crystal, symmetry, theory, result
lithium metaantimonate, "R-3, no. 148", MACE-MPA-0 (machine-learned potential), "volume of the unit cell (hexagonal axes, Z = 6) 352.7 Å³; volume per atom 11.76 Å³"
Cu9O8(O2), "P-1, no. 2", r²SCAN+U+rVV10, volume of the unit cell 187.7 Å³; number of atoms in the cell 19; volume per atom 9.880 Å³
Ge2ZrSiO6, "Pmm2, no. 25", PBEsol, volume of the unit cell (10 atoms) 121.3 Å³; volume per atom 12.13 Å³
Zn2AuRe2SbO14, "P-31c, no. 163", r²SCAN+rVV10, volume of the unit cell (Z = 2) 533.6 Å³
B3P2Sb, "Cmc21, no. 36", SevenNet-l3i5 (machine-learned potential), volume of the unit cell 327.7 Å³; number of formula units Z 4
Sc3Cr2Mn7, C2, r²SCAN, volume of the unit cell (24 atoms) 405.8 Å³
YLuCu4O8, "I-4, no. 82", SevenNet-l3i5 (machine-learned potential), volume of the unit cell 306.6 Å³; number of atoms in the cell 28
Pr2Fe2O3Te2, "I4/mmm, no. 139", r²SCAN, volume of the unit cell 344.9 Å³; number of formula units Z 2; volume per atom 19.16 Å³